DFT results

We ran r2SCAN meta-GGA on InNa3P2 (space group I-42d) and found that its ρ is 2.95 g/cm3, its energy relative to competing phases is 22 meV per atom and its atomization energy per atom is 2.58 eV/atom.